- cubic ordered GaSb$_{0.75}$P$_{0.25}$ [P-43m]: r²SCAN+rVV10 shear modulus of elasticity 39 GPa, elastic modulus 96 GPa